* Sr3Pd8In (R3m): r2SCAN ΔE$_{hull}$ 43 meV per atom, atomization energy per atom 3.98 eV atom⁻¹, density of states at the Fermi level 0.38 per eV per atom, bare electronic specific heat coefficient γ 10.7 mJ/(mol K²), mass density 8.71 g/cm^3
* ordered Sr$_3$Mg$_{1.5}$Zn$_{0.5}$ (P2$_1$/m): r2SCAN ΔE$_{hull}$ 56 meV per atom, atomization energy per atom 1.77 eV atom⁻¹, density of states at the Fermi level 0.91 per eV per atom, bare electronic specific heat coefficient γ 10.70 mJ/(mol K²), mass density 2.84 g/cm^3
* Sc$_4$Si$_2$N (I4/mmm): r2SCAN ΔE$_{hull}$ 94 meV per atom, atomization energy per atom 5.43 eV atom⁻¹, density of states at the Fermi level 0.73 per eV per atom, bare electronic specific heat coefficient γ 12.04 mJ/(mol K²), mass density 3.29 g/cm^3
* ScHfZnIn (P4mm): r2SCAN ΔE$_{hull}$ 65 meV per atom, atomization energy per atom 3.90 eV atom⁻¹, density of states at the Fermi level 0.46 per eV per atom, bare electronic specific heat coefficient γ 4.36 mJ/(mol K²), mass density 8.44 g/cm^3, formation energy with SOC -0.338 eV atom⁻¹
* Zr$_6$Ni$_{16}$Al$_7$ (Fm$\bar{3}$m): r2SCAN, harmonic, at constant volume r2SCAN harmonic phonon heat capacity at 298 K 655 J/(mol K)
* Y$_2$V$_4$Si$_3$C$_3$ (C2/c): r2SCAN ΔE$_{hull}$ 103 meV per atom, atomization energy per atom 5.93 eV atom⁻¹, density of states at the Fermi level 0.59 per eV per atom, bare electronic specific heat coefficient γ 16.7 mJ/(mol K²), mass density 5.25 g/cm^3
* LaPd$_4$P$_2$ (P4$_2$/mnm): r2SCAN ΔE$_{hull}$ 56 meV per atom, atomization energy per atom 4.77 eV atom⁻¹, density of states at the Fermi level 0.81 per eV per atom, bare electronic specific heat coefficient γ 13.37 mJ/(mol K²), mass density 8.88 g/cm^3
* Fe$_2$(PO$_4$)$_3$ (R$\bar{3}$c): r2SCAN+U phonon entropy S$_{ph}$(50 K) 29 J/(mol K), phonon entropy S$_{ph}$(100 K) 95 J/(mol K), phonon entropy S$_{ph}$(200 K) 228 J/(mol K), phonon entropy S$_{ph}$(298 K) 337 J/(mol K), phonon entropy S$_{ph}$(600 K) 575 J/(mol K), phonon entropy S$_{ph}$(1000 K) 774 J/(mol K)
* Ni$_2$AuGa (P4/mmm): PBEsol+DMFT electronic specific heat coefficient 3.640 mJ/(mol K²)
* Ni$_4$Cu$_3$ (I4/mmm): PBEsol+DMFT electronic specific heat coefficient 63.035 mJ/(mol K²)
* MoCoNi$_2$ (Cmcm): PBEsol+DMFT electronic specific heat coefficient 13.260 mJ/(mol K²)
* La$_3$Co$_2$Ga$_3$ (C2/m): r2SCAN ΔE$_{hull}$ 60 meV per atom, atomization energy per atom 4.18 eV atom⁻¹, density of states at the Fermi level 0.50 per eV per atom, bare electronic specific heat coefficient γ 9.52 mJ/(mol K²), mass density 7.06 g/cm^3
* V$_2$Ta$_4$C$_3$N$_3$ (P3m1), in the V$_2$W$_4$C$_3$N$_3$ lattice: PBEsol+DMFT electronic specific heat coefficient 19.40 mJ/(mol K²)
* GaSiSe (R$\bar{3}$m): r2SCAN+rVV10 C$_V$ at 50 K 18.3 J/(mol K), C$_V$ at 100 K 39.3 J/(mol K), C$_V$ at 200 K 59.1 J/(mol K), C$_V$ at 298 K 66.6 J/(mol K), C$_V$ at 600 K 72.6 J/(mol K), C$_V$ at 1000 K 74.1 J/(mol K)
* BaAuGa$_2$Ge (I4mm): r2SCAN ΔE$_{hull}$ 0.0 meV per atom, atomization energy per atom 3.59 eV atom⁻¹, density of states at the Fermi level 0.33 per eV per atom, bare electronic specific heat coefficient γ 3.95 mJ/(mol K²), mass density 8.00 g/cm^3, formation energy with SOC -0.594 eV atom⁻¹
* Nb$_5$Mo (Cmmm): PBEsol+DMFT electronic specific heat coefficient 17.904 mJ/(mol K²)
* VCr$_2$B$_2$ (P4/mbm): r2SCAN ΔE$_{hull}$ 83 meV per atom, atomization energy per atom 5.26 eV atom⁻¹, density of states at the Fermi level 0.58 per eV per atom, bare electronic specific heat coefficient γ 6.85 mJ/(mol K²), mass density 6.44 g/cm^3
* GdPt$_2$AlSi (P4/nmm): r2SCAN ΔE$_{hull}$ 0.0 meV per atom, atomization energy per atom 5.92 eV atom⁻¹, density of states at the Fermi level 0.54 per eV per atom, bare electronic specific heat coefficient γ 6.30 mJ/(mol K²), mass density 11.2 g/cm^3, formation energy with SOC -1.187 eV atom⁻¹
* SrPd$_2$Ga$_3$ (Cmcm): r2SCAN ΔE$_{hull}$ 28 meV per atom, atomization energy per atom 3.77 eV atom⁻¹, density of states at the Fermi level 0.43 per eV per atom, bare electronic specific heat coefficient γ 6.12 mJ/(mol K²), mass density 7.35 g/cm^3
* BaH2 (Pnma): r2SCAN wavenumber of the lowest-lying optical phonon at the Brillouin zone centre (negative if imaginary) 58.82 cm⁻¹, mean linear thermal expansivity at 300 K 14.73 ppm/°C, thermodynamic Grüneisen parameter γ$_{th}$ at 300 K 0.999, C$_p$(300 K) 46.23 J/(mol K), entropy at 298.15 K 57.39 J/(mol K); vs observed: heat capacity 46 J/(mol K) (298 K), standard entropy 63 J/(mol K) (orthorhombic)
* Ti$_2$RhNiSb$_2$ (R3m): PBEsol+DMFT electronic specific heat coefficient 14.814 mJ/(mol K²)
* Ti$_2$Sn (I4/mmm): r2SCAN ΔE$_{hull}$ 45 meV per atom, atomization energy per atom 4.55 eV atom⁻¹, density of states at the Fermi level 0.73 per eV per atom, bare electronic specific heat coefficient γ 5.13 mJ/(mol K²), mass density 6.47 g/cm^3, formation energy with SOC -0.338 eV atom⁻¹
* LaZr$_2$Rh$_2$ (I4/mmm): r2SCAN ΔE$_{hull}$ 52 meV per atom, atomization energy per atom 5.91 eV atom⁻¹, density of states at the Fermi level 0.65 per eV per atom, bare electronic specific heat coefficient γ 7.65 mJ/(mol K²), mass density 7.72 g/cm^3
* Tl(NH$_3$)$_2$Cl (C2/c): r2SCAN+rVV10 C$_V$ at 50 K 51 J/(mol K), C$_V$ at 100 K 85 J/(mol K), C$_V$ at 200 K 119 J/(mol K), C$_V$ at 298 K 136 J/(mol K), C$_V$ at 600 K 166 J/(mol K), C$_V$ at 1000 K 191 J/(mol K)
* La$_2$Pd$_4$Au$_2$Ge (I4/mmm): r2SCAN ΔE$_{hull}$ 108 meV per atom, atomization energy per atom 4.61 eV atom⁻¹, density of states at the Fermi level 0.39 per eV per atom, bare electronic specific heat coefficient γ 8.28 mJ/(mol K²), mass density 10.62 g/cm^3, formation energy with SOC -0.725 eV atom⁻¹
* tetragonal perovskite SrNbO$_3$ (I4/mcm): PBEsol+DMFT electronic specific heat coefficient 4.445 mJ/(mol K²)
* Ba$_2$Cu(AsO$_4$)$_2$ (C2/m): r2SCAN phonon entropy S$_{ph}$(50 K) 34 J/(mol K), phonon entropy S$_{ph}$(100 K) 100 J/(mol K), phonon entropy S$_{ph}$(200 K) 218 J/(mol K), phonon entropy S$_{ph}$(298 K) 309 J/(mol K), phonon entropy S$_{ph}$(600 K) 502 J/(mol K), phonon entropy S$_{ph}$(1000 K) 659 J/(mol K)
* SrPt$_3$Ge$_2$ (P6$_3$/mmc): r2SCAN ΔE$_{hull}$ 50 meV per atom, atomization energy per atom 5.16 eV atom⁻¹, density of states at the Fermi level 0.37 per eV per atom, bare electronic specific heat coefficient γ 5.22 mJ/(mol K²), mass density 11.71 g/cm^3, formation energy with SOC -0.701 eV atom⁻¹
* La$_2$Y$_4$Sb$_3$N$_2$ (I4/mmm): r2SCAN+rVV10 ΔE$_{hull}$ 85 meV per atom, atomization energy per atom 5.46 eV atom⁻¹, density of states at the Fermi level 0.52 per eV per atom, bare electronic specific heat coefficient γ 13.4 mJ/(mol K²), mass density 6.08 g/cm^3, formation energy with SOC -1.483 eV atom⁻¹
* CaPd$_2$Zn$_9$ (I4$_1$/amd): r2SCAN ΔE$_{hull}$ 14 meV per atom, atomization energy per atom 2.31 eV atom⁻¹, density of states at the Fermi level 0.44 per eV per atom, bare electronic specific heat coefficient γ 12.5 mJ/(mol K²), mass density 7.37 g/cm^3
* Ti$_3$PtAl$_2$N (Fd$\bar{3}$m): r2SCAN ΔE$_{hull}$ 0.0 meV per atom, atomization energy per atom 5.75 eV atom⁻¹, density of states at the Fermi level 0.38 per eV per atom, bare electronic specific heat coefficient γ 6.30 mJ/(mol K²), mass density 7.06 g/cm^3, formation energy with SOC -1.226 eV atom⁻¹
* CeCrPO (P4/nmm): r2SCAN ΔE$_{hull}$ 0.0 meV per atom, atomization energy per atom 5.51 eV atom⁻¹, density of states at the Fermi level 0.73 per eV per atom, bare electronic specific heat coefficient γ 6.88 mJ/(mol K²), mass density 6.08 g/cm^3